Calculated properties

Ca3Mn2O7 in Cmc21, (100) surface by HSE06, as a correction to r2SCAN+U+rVV10 -> surface HSE06 ionization potential 5.06 eV, HSE06 electron affinity of the most stable surface 2.35 eV
CdZrAs2O8 in I-4m2, tetragonal, (100) slab by HSE06, as a correction to r2SCAN+rVV10 -> surface HSE06 ionization potential 8.87 eV, surface EA (HSE06) 3.65 eV
SnGa4O8 in C2/m, monoclinic, (010) slab by HSE06, as a correction to r2SCAN+rVV10 -> surface HSE06 ionization potential 8.00 eV, surface EA (HSE06) 3.90 eV
DyNaO2 in I4_1/amd, tetragonal, (100) slab, against: CdTe by HSE06, as a correction to r2SCAN+rVV10 (remark: 4f levels left out) -> surface HSE06 ionization potential 5.49 eV, surface EA (HSE06) -0.39 eV
TaGaCaO5 in C2/c, monoclinic, (001) slab, against: SiC by HSE06, as a correction to r2SCAN (remark: about 0.8 eV more on a face of like energy) -> surface HSE06 ionization potential 7.72 eV, surface EA (HSE06) 2.37 eV
Li2SnTeO6 in Pnn2, (110) surface by HSE06, as a correction to r2SCAN+rVV10 (remark: from the mean of two faces 0.4 eV apart) -> surface HSE06 ionization potential 7.92 eV, surface EA (HSE06) 3.37 eV